First-principles data

## orthorhombic TiMoN2 [No. 58]
r2SCAN results
unit cell volume (Z = 2): 78.37 Å³

## AlB2-type TaB2 [P6/mmm]
PBE results
unit cell volume: 27.65 Å³
number of formula units Z: 1
volume per atom: 9.218 Å³

## trigonal ordered Si0.5Ge0.5 [No. 156]
r2SCAN results
unit cell volume: 809.2 Å³
number of atoms in the cell: 38

## Ru2SiGe [P21]
r2SCAN+SOC results
unit cell volume: 109.3 Å³
number of atoms in the cell: 8
volume per atom: 13.67 Å³

## orthorhombic Ag8SiS6
revPBE+D3 results
remark: it relaxed far from the starting structure
unit cell volume: 1116 Å³
number of atoms in the cell: 60

## orthorhombic Ta2NbC3 [No. 71]
SG4 results
unit cell volume: 131.4 Å³
number of formula units Z: 2

## orthorhombic MgSn2As2 [No. 36]
MACE-MPA-0 (machine-learned potential) results
unit cell volume (Z = 4): 514.1 Å³

## monoclinic Co2Au2Se5 [No. 6]
r2SCAN+rVV10 results
unit cell volume: 1381 Å³
number of atoms in the cell: 72
volume per atom: 19.18 Å³

## rhombohedral Hf5SiN8 [No. 166]
PET-MAD-S 1.6 (machine-learned potential) results
unit cell volume (hexagonal axes): 517.2 Å³
number of formula units Z: 3

## Hf2OsAl3 [P63/mmc]
r2SCAN results
unit cell volume (Z = 2): 200.0 Å³

## orthorhombic Ti2TaNi2PdGe3 [No. 38]
SevenNet-l3i5 (machine-learned potential) results
unit cell volume: 263.8 Å³
number of formula units Z: 2

## orthorhombic Ag3AlGe2 [No. 51]
r2SCAN results
unit cell volume: 1359 Å³
number of formula units Z: 12

## tetragonal Ir2Au [No. 139]
OFR2 results
unit cell volume (Z = 2): 91.18 Å³

## monoclinic Ba3Sn2P4 [No. 14]
r2SCAN results
unit cell volume (Z = 4): 1129 Å³

## monoclinic BaBr2Cl4 [No. 12]
r2SCAN results
unit cell volume: 481.6 Å³
number of formula units Z: 2
volume per atom: 34.40 Å³

## orthorhombic LaMnCuP2 [No. 22]
PBEsol results
unit cell volume: 972.3 Å³
number of formula units Z: 12

## diindium pentatelluride(I) [No. 9]
r2SCAN+rVV10 results
unit cell volume (28 atoms): 981.9 Å³

## trigonal lithium indium telluride [No. 156]
r2SCAN+rVV10 results
unit cell volume: 117.9 Å³
number of formula units Z: 1

## Ba2NaAuO4 [P4/mmm]
HSE06 results
unit cell volume (8 atoms): 133.6 Å³

## tetragonal ordered InSb0.5P0.5 [No. 122]
r2SCAN results
unit cell volume (16 atoms): 481.3 Å³

## CuAu-I-type GaSb0.5As0.5
PET-OMat-S (machine-learned potential) results
unit cell volume: 107.5 Å³
number of atoms in the cell: 4

## hexagonal Zr5NiPb3 [No. 193]
r2SCAN results
unit cell volume (18 atoms): 391.9 Å³

## tetragonal AgAuSn2 [No. 123]
PET-OMat-S (machine-learned potential) results
unit cell volume (Z = 1): 90.10 Å³

## In2Ga2NSb3 [R3m]
PBEsol results
unit cell volume (hexagonal axes): 633.8 Å³
number of formula units Z: 3